First-principles data

tetragonal DyOs<sub>2</sub>Si<sub>2</sub> (No. 139), (001)-oriented surface, Dy termination above Si by r2SCAN meta-GGA => work function 2.60 eV
InRhO3 (Pnma) by r2SCAN meta-GGA => energy above hull 47 meV/atom, cohesive energy 4.60 eV/atom, density 8.00 g/cm³
rhombohedral KAgB<sub>2</sub>Cl<sub>8</sub> (No. 148) by r2SCAN meta-GGA => nearest neighbours (B–Cl) 1.85 Å, nearest neighbours (Ag–Cl) 2.79 Å, nearest neighbours (K–Cl) 3.45 Å
rhombohedral Ca<sub>2</sub>Pt<sub>3</sub>Sb (No. 166) by DFT (PBEsol) => formation energy -0.89 eV/atom
triclinic Co(PF<sub>6</sub>)<sub>2</sub> (No. 2) by r2SCAN+U+rVV10 => exfoliation energy 14.7 meV/Å², exfoliation energy 21 meV/atom, layer ionisation energy 9.82 eV, layer electron affinity 5.69 eV
CdI2-type CoBr<sub>2</sub>, sheet, 4-layer by r2SCAN+rVV10 => cleavage energy 0.25 J/m2
hexagonal SrInAsO (No. 186) by HSE06 + SOC => undoped carriers of each sign (900 K) 7.3e+14 per cm³
half-Heusler TiIrSb (F-43m) by DFT (PBEsol) => lowest optical phonon at the zone centre (negative if imaginary) 194.7 cm⁻¹, mean electronic relative permittivity 17.86, mean lattice thermal conductivity at 300 K 21.82 W/(m K), mean lattice thermal conductivity at 300 K with a single isotope of each element 22.20 W/(m K), long-wavelength refractive index (mean over directions) 4.226, birefringence (extraordinary less ordinary index) 0.000
orthorhombic MgCdSeTe (No. 24) by r2SCAN meta-GGA => formation energy -0.94 eV/atom
rhombohedral Ca<sub>3</sub>Ag<sub>7</sub>Zn<sub>2</sub> (No. 166) by r2SCAN meta-GGA => volume 20.6 Å³/atom
HfZrTiNi3PdAs4 (Pm) by r2SCAN meta-GGA => quadrupole coupling size (Zr) 16.0 MHz, highest NQR line (Zr) 4.78 MHz, field gradient Vzz (Ti) -1.51 ×10²¹ V/m², field gradient's asymmetry (Ti) 0.75, quadrupole coupling size (Ti) 9.05 MHz, highest NQR line (Ti) 1.82 MHz
monoclinic Ba<sub>2</sub>GeAs<sub>2</sub> (No. 14) by r2SCAN+rVV10 => shear modulus 24.4 GPa, Young's modulus 60.6 GPa, Poisson ratio 0.24, density 5.29 g/cm³, hydrostatic bulk modulus 38.9 GPa, universal anisotropy index 0.68